Within r2SCAN+rVV10, C$_{4}$H$_{10}$N$_{12}$O$_{2}$ [#9] is found to have a number of 2p electrons per carbon atom in filled states of 2.1, a band center ε_2p − E$_{VBM}$ of occupied C states of -6.09 eV, a number of 1s electrons per hydrogen atom in filled states of 0.5, a band center ε_1s − E$_{VBM}$ of occupied H states of -7.52 eV, a number of 2p electrons per oxygen atom in filled states of 4.2 and a band center ε_2p − E$_{VBM}$ of occupied O states of -4.25 eV. Within r2SCAN+rVV10 with HSE06 band edges, MgO(100) deposited on FeF$_{2}$(110) is found to have a VBM of MgO relative to FeF$_{2}$ of -2.02 eV and a CBM of MgO relative to FeF$_{2}$ of 0.97 eV. Within r2SCAN+rVV10, SnNpNa$_{2}$Se$_{4}$ [#10] is found to have a net magnetic moment μ of 0.00 μ_B/atom. Within r2SCAN meta-GGA, Al$_{2}$Y$_{5}$Te [#140] is found to have a Fermi-level density of states of 0.86 per eV per atom. HgHfN2 [P3m1] was studied in DFT-LDA, where its electron band mass equals 0.13 m_0. Within r2SCAN meta-GGA, a neutral copper-on-cobalt antisite defect in Ni$_{2}$Co$_{3}$CuS$_{8}$ [#160] (simulation box of 28 atoms) is found to have an average outward relaxation of the first-neighbor shell around the defect of 0.077 Å and a greatest distance moved by any host atom of 0.106 Å. Within r2SCAN meta-GGA, TcSc$_{3}$Na$_{4}$O$_{8}$ [#166] is found to have an average net Bader charge per Na atom of 0.86 e, an average net Bader charge per Sc atom of 2.04 e, an average net Bader charge per Tc atom of 1.61 e and an average net Bader charge per O atom of -1.40 e. Within r2SCAN meta-GGA, PaCaRa$_{2}$O$_{6}$ [#12] is found to have an electronic density of states N(E$_{F}$) with SO coupling of 0.74 per eV per atom. NiAu2Zn [P4mm] was studied in r2SCAN meta-GGA, where its resistivity–mean free path product along the worst axis equals 9.76 ×10⁻¹⁶ Ω m². Within r2SCAN+U, U$_{2}$O$_{2}$Cl$_{4}$F [#65] is found to have an electron DOS effective mass of 9.0 m_0, a conduction band effective density of states N$_{c}$ at 300 K of 6.8e+20 cm⁻³, an energy offset of the next same-spin conduction band of 0.98 eV, a hole mass of 3.9 m_0, a valence band DOS mass of 8.4 m_0 and a 300 K effective density of valence-band states N$_{V}$ of 6.1e+20 cm⁻³. La3ScAl2O9 [P-3m1] was studied in r2SCAN meta-GGA, where its elastic stiffness C11 equals 356 GPa, its elastic stiffness C12 equals 124 GPa, its elastic stiffness C13 equals 110 GPa, its elastic stiffness C33 equals 347 GPa, its elastic stiffness C44 equals 120 GPa and its elastic stiffness C14 equals 2.3 GPa. Within r2SCAN+rVV10 with HSE06 band edges, P21/c TaON(111) on P21/c ZrO2(111), fit 2 is found to have a VBM of TaON relative to ZrO$_{2}$ of 1.15 eV and a CBM of TaON relative to ZrO$_{2}$ of -0.971 eV.